First-principles data

With HSE06+D3, we obtain for Ga2S3 (space group I-4m2, #119) a unit cell volume (Z = 2) of 215.6 Å³ and a volume per atom of 21.56 Å³.